First-principles data

| Crystal | Space group | Method | Result |
|---|---|---|---|
| CoCuO2 | C2/m | r2SCAN+U | G 61 GPa; elastic modulus (E) 163 GPa |
| Fe2Sc3Si4 | C2/m | r2SCAN | G 77.8 GPa; elastic modulus (E) 189 GPa; negative ratio of transverse to axial strain 0.22; density 4.21 g/cc; bulk modulus of elasticity 110 GPa; universal anisotropic index 0.25 |
| Zn3Rh2Y2 | C2/m | r2SCAN | G 37.8 GPa; elastic modulus (E) 101 GPa; negative ratio of transverse to axial strain 0.33; density 7.53 g/cc; bulk modulus of elasticity 98.3 GPa; universal anisotropic index 1.4 |
| BaCu9Si4 | I4/mcm | r2SCAN | G 76.5 GPa; elastic modulus (E) 192 GPa; negative ratio of transverse to axial strain 0.25; density 7.05 g/cc; bulk modulus of elasticity 130 GPa; universal anisotropic index 0.06 |
| Fe9Zr2Hf | R-3m | r2SCAN | G 87 GPa; elastic modulus (E) 220 GPa |
| SrIr2Ga2 | Fddd | r2SCAN | G 38.5 GPa; elastic modulus (E) 102 GPa; negative ratio of transverse to axial strain 0.33; density 9.94 g/cc; bulk modulus of elasticity 94.8 GPa; universal anisotropic index 0.42 |
| Al3Au2RhZr3 | P-62m | r2SCAN | G 71.6 GPa; elastic modulus (E) 185 GPa; negative ratio of transverse to axial strain 0.29; density 8.69 g/cc; bulk modulus of elasticity 150 GPa; universal anisotropic index 0.43 |
| FeGeP6 | C2/m | r2SCAN | G 90.5 GPa; elastic modulus (E) 216 GPa; negative ratio of transverse to axial strain 0.19; density 4.07 g/cc; bulk modulus of elasticity 117 GPa; universal anisotropic index 0.16 |
| AsSeS | C2/m | r2SCAN+D4 | G 13 GPa; elastic modulus (E) 34 GPa |
| AlPdTh | P-62m | r2SCAN | G 41.9 GPa; elastic modulus (E) 112 GPa; negative ratio of transverse to axial strain 0.33; density 9.46 g/cc; bulk modulus of elasticity 108 GPa; universal anisotropic index 0.43 |
| Rh2GeSi | Pmc21 | r2SCAN | G 83 GPa; elastic modulus (E) 216 GPa |
| Ni2MgHoAs2 | P63/mmc | r2SCAN | G 55 GPa; elastic modulus (E) 141 GPa |